{"formula": "CrTeBr", "sg": "P3m1", "xc": "r2SCAN+rVV10", "magnetisation [T]": 0.44}
{"formula": "orthorhombic MnCo", "sg": "Pmma, no. 51", "xc": "WC", "density of states within about 0.2 eV of the Fermi level [states/eV per atom]": 0.967, "mean Fermi velocity [10⁵ m/s]": 2.826}